A substitutional Si impurity at the Sb site in CuAu-ordered In0.5Ga0.5Sb in P-4m2 was studied in a hydrogen-like model (on r2SCAN+rVV10's band mass) (remark: a hydrogen-like estimate), where its acceptor energy level E_A measured from the top of the valence band equals 0.02 eV and its depth of the defect's deepest level from the nearer band edge equals 0.02 eV.